Calculated properties

At the BEEF-vdW level, Sm₃Sc₃Pd₂Pt (#189) shows a volume of the unit cell (9 atoms) of 215.1 Å³ and a volume per atom of 23.90 Å³.

According to MACE-MPA-0 (machine-learned potential), ErNi₄Au (#216) has a volume of the unit cell (24 atoms) of 336.4 Å³ and a volume per atom of 14.02 Å³.